Computed values

Crystal & Symmetry & Functional & Result \\
\hline
Ba$_{4}$AgAuO$_{4}$F$_{2}$ & C2/m & HSE06 & volume of the unit cell 547.1 Å³; number of formula units Z 2 \\
Ba$_{5}$Lu$_{2}$Hf$_{5}$O$_{18}$ & Pm & HSE06 & volume of the unit cell (Z = 2) 860.4 Å³ \\